InGa2AlO6 (R3, rhombohedral) by DFT-PBEsol → unit-cell volume (hexagonal axes) 302.3 Å³, number of atoms in the cell 30
CsVCl6 (C2/m, monoclinic) by PET-OMat-S (machine-learned potential) → cell volume V 543.7 Å³, number of atoms in the cell 16, volume per atom 33.98 Å³
BiVTe4 (C2/m, monoclinic) by DFT-PBEsol → unit cell volume (12 atoms) 337.9 Å³
CuMgMo2N3 (Pm, monoclinic) by DFT (r2SCAN) → unit cell volume 711.2 Å³, number of formula units Z 10, volume per atom 10.16 Å³